When Zr2GeSiTe2 [No. 115] is calculated with r2SCAN+rVV10, the absolute value of the nuclear quadrupole coupling constant of germanium is 73.0 MHz, the maximum germanium nuclear quadrupole resonance (NQR) frequency is 12.2 MHz, the Vzz at the Si nucleus is -6.52 ×10²¹ V/m², the EFG asymmetry parameter η at the Si site is 0.00, the Vzz at the Te nucleus is -2.11 ×10²¹ V/m² and the EFG asymmetry parameter η at the Te site is 0.18.

We ran DFT-HSE06 on the (100) facet of CdAg2GeS4 [No. 121] (11.2-Å-thick slab) and found that its surface energy σ is 0.61 J/m^2.

We ran DFT-r2SCAN on Pd2GaAl [P21] and found that its incompressibility is 159 GPa.

When CrGeTe6 [No. 12] is calculated with r2SCAN+rVV10, the density of states at the Fermi energy including spin-orbit interaction is 0.32 per eV per atom.

We ran r2SCAN+rVV10 on ZrFr2S3 [No. 63] and found that its Vzz at the Fr nucleus is -12.3 ×10²¹ V/m², its EFG asymmetry parameter η at the Fr site is 0.51, its Vzz at the Zr nucleus is 4.04 ×10²¹ V/m², its EFG asymmetry parameter η at the Zr site is 0.52, its absolute value of the nuclear quadrupole coupling constant of zirconium is 17.2 MHz and its maximum zirconium nuclear quadrupole resonance (NQR) frequency is 4.92 MHz.

When HgMgO2 [No. 166] is calculated with DFT-r2SCAN, the E_f is -1.69 eV/atom.

We ran DFT-r2SCAN on Sn3InAg4Ca2 [No. 115] and found that its 4d-projected electron count per Ag site in the occupied bands is 9.8, its centre of gravity of the occupied Ag 4d states with respect to the Fermi energy is -5.14 eV, its 5s-projected electron count per In site in the occupied bands is 1.3, its centre of gravity of the occupied In 5s states with respect to the Fermi energy is -5.53 eV, its 5p-projected electron count per In site in the occupied bands is 2.4 and its centre of gravity of the occupied In 5p states with respect to the Fermi energy is -3.02 eV.

We ran DFT-r2SCAN on TlAgPuS3 [Cmcm] and found that its me* along a is 3.9 mₑ, its effective electron mass in the c direction is 6.0 mₑ and its effective electron mass in the b direction is 46 mₑ.

We ran r2SCAN+rVV10 on InHgSbTe [No. 160] and found that its E_f is -0.15 eV/atom.

We ran r2SCAN with HSE06 band edges on an O-site vacancy in Ag6W3O20Te4 [No. 15] (8f site at (0.21, 0.06, 0.34), in equilibrium with the host's decomposition products) (remark: further charges may be stable) and found that its formation energy E_f of the defect with charge +2 for a Fermi level at the top of the valence band is -0.91 eV and its formation energy E_f of the defect with charge 0 for a Fermi level at the top of the valence band is 2.27 eV.

When In7Cu3TlTe12I [No. 146] is calculated with r2SCAN+rVV10, the rigidity modulus is 11 GPa and the Young modulus is 30 GPa.

When Ge3Sb2O9 [No. 176] is calculated with DFT-HSE06, the calculated min. direct gap is 4.81 eV.

We ran r2SCAN+rVV10 on AlSbO3S [No. 2] and found that its calculated band gap is 1.94 eV.

When the (112) facet of RhMoP [No. 62] is calculated with DFT-r2SCAN, the surface energy σ is 2.08 J/m^2.

When the (001) facet of AgMg11Sr [No. 12] (half a layer of SrMg2 termination above 2 Mg) is calculated with DFT-r2SCAN, the surface energy σ is 0.85 J/m^2.

We ran DFT-r2SCAN on AgPd9La2 [No. 123] and found that its 5d-projected electron count per La site in the occupied bands is 2.1, its centre of gravity of the occupied La 5d states with respect to the Fermi energy is -2.95 eV, its 4f-projected electron count per La site in the occupied bands is 0.3, its centre of gravity of the occupied La 4f states with respect to the Fermi energy is -2.27 eV, its 4d-projected electron count per Pd site in the occupied bands is 9.3 and its centre of gravity of the occupied Pd 4d states with respect to the Fermi energy is -2.40 eV.

When Au5Ca6Sb [No. 71] is calculated with DFT-r2SCAN, the Vzz at the Sb nucleus is -2.99 ×10²¹ V/m², the absolute value of the nuclear quadrupole coupling constant of antimony is 39.3 MHz and the maximum antimony nuclear quadrupole resonance (NQR) frequency is 11.7 MHz.

We ran r2SCAN + SOC on mobile holes (h⁺) in SiPO5H [No. 15] and found that its largest ratio of power factor to scattering time at 300 K is 16 ×10¹⁰ W/(m K² s), its largest ratio of power factor to scattering time at 600 K is 35 ×10¹⁰ W/(m K² s) and its largest ratio of power factor to scattering time at 900 K is 45 ×10¹⁰ W/(m K² s).

We ran r2SCAN+U on KNiIO6 (potassium nickel(IV) periodate) [No. 149] and found that its incompressibility is 63 GPa.

We ran DFT-r2SCAN on InCo8Zr3 [No. 156] and found that its E_f is -0.19 eV/atom.

We ran DFT-r2SCAN on K2HfF6 (potassium hexafluorohafnate) [No. 15] and found that its Vzz at the K nucleus is -1.21 ×10²¹ V/m², its EFG asymmetry parameter η at the K site is 0.09, its absolute value of the nuclear quadrupole coupling constant of potassium is 1.77 MHz, its maximum potassium nuclear quadrupole resonance (NQR) frequency is 0.885 MHz, its Vzz at the Hf nucleus is 23.6 ×10²¹ V/m² and its EFG asymmetry parameter η at the Hf site is 0.92.

When MoRh6Ga [P4/mmm] is calculated with PET-OMAD-S (machine-learned potential), the minimum optical phonon frequency ω_min at the Γ point (imaginary modes negative) is 116.2 cm^-1.

We ran DFT-HSE06 on the H interstitial in In2ZnSe2S2 [No. 1] (remark: further charges may be stable) and found that its E(−/+) - E_VBM is 2.09 eV and its E_CBM - E(−/+) is 0.09 eV.

We ran r2SCAN + SOC on electrons in Ag2CdGeTe4 [I-4] (remark: The undoped crystal's own electrons and holes change the coefficient by 10 μV/K or more up to 10¹⁸ per cm³ at 600 K and up to 10¹⁹ at 900 K, and the second set's often at heavier doping and lower temperature too. Those values hang on the gap, and on giving electrons and holes the same relaxation time. r2SCAN usually makes a gap too narrow. HSE06 gives these bands a gap of 0.61 eV) and found that its Seebeck coefficient S at T = 300 K and doping concentration 1e+18 cm⁻³ is -152 uV/K, its Seebeck coefficient S at T = 300 K and doping concentration 1e+19 cm⁻³ is -115 uV/K and its Seebeck coefficient S at T = 300 K and doping concentration 1e+20 cm⁻³ is -68 uV/K.